DFT results

Formula; Symmetry; Case; Theory; Remark; Result
HgBa2S5; Pnma; -; vdW-DF3-opt2; -; formation energy -1.26 eV per atom
C4H4Li2O6; C2; -; HSE; -; "calculated least direct gap 6.50 eV; calculated band gap with spin-orbit coupling 6.33 eV"
ordered In0.2Ga0.8As0.4Sb0.6; R3m; ε_[0001] = -1.5%, uniaxial; r²SCAN; -; lowest optical phonon at the zone centre (negative if imaginary) 33.74 cm⁻¹
FeScB2O6; R-3; -; GGA-PBEsol; not the ground state; "elastic constant C33 215.5 GPa; elastic constant C44 78.07 GPa; largest spin moment on one atom 3.978 μB; Poisson's ratio (Hill average) 0.295; longitudinal speed of sound in a polycrystal 8.695 km/s; transverse speed of sound in a polycrystal 4.686 km/s"
Au4Ag4Pd; I4/mmm; -; r²SCAN; -; "permittivity at 633 nm (ε1) -11; permittivity at 633 nm (ε2) 8.1"
Ag3Zr2F14; C2/m; -; HSE; -; calculated least direct gap 2.85 eV
Hf3Fe8Ir; R3m; -; r²SCAN; -; "states at Fermi level with spin-orbit coupling 0.65 per eV per atom; cohesive energy with spin-orbit coupling 5.37 eV/atom"
AsSO5; P-1; -; r²SCAN; -; "hole mass (at 17° from the normal to the ac plane) 0.83 m_e; hole mass (at 17° from c) 1.8 m_e; hole mass (at 14° from the normal to the bc plane) 8.8 m_e"
Pu2CuLiS5; Cmc2_1; -; r²SCAN; -; volume 18.7 Å³ per atom
Mo5Si3(110) (I4/mcm)/AlInP2(112) (P-4m2) [zincblende (110)]; -; -; r2SCAN+rVV10; -; "shortest distance across 2.28 Å; interface dipole -0.33 eV"
CuBaAs; P-6m2; -; HSE06 + SOC; -; "undoped conductivity over relaxation time (600 K) 0.077 ×10¹⁸ per Ω m s; undoped conductivity over relaxation time (900 K) 0.79 ×10¹⁸ per Ω m s"
ordered KSb0.5As0.5; P2_1/c; (100)-oriented surface; r2SCAN+rVV10; -; surface ionization energy 2.56 eV